Calculated properties

trigonal Zr2CS2 (No. 164)
functional: DFT (r2SCAN)
magnetic moment per atom: 0.00 μ_B/atom

tetragonal AgGd2Ge2 (No. 127)
functional: DFT (r2SCAN)
magnetic moment per atom: 2.90 μ_B/atom

rhombohedral BaCO3 (barium carbonate) (No. 160)
functional: optB86b-vdW
magnetic moment per atom: 0.00 μ_B/atom

hexagonal Mo3Te6Br (No. 189)
functional: r2SCAN+rVV10
magnetic moment per atom: 0.00 μ_B/atom